Formula & Symmetry & Theory & Remark & Total magnetic moment [μB per formula unit] \\
\hline
lanthanum lutetium iron oxide LaLuFe2O6 & R32 & HSE06 hybrid DFT & another spin order may be lower & 10.0 \\
TiOF & P4/mmm & r2SCAN+U & - & 0.00 \\
AuSbTe & C2/c & r2SCAN+rVV10 & - & 0.00 \\
sodium lead manganese bromide NaPb2MnBr8 & P2/m & r2SCAN+U+rVV10 & - & 4.10 \\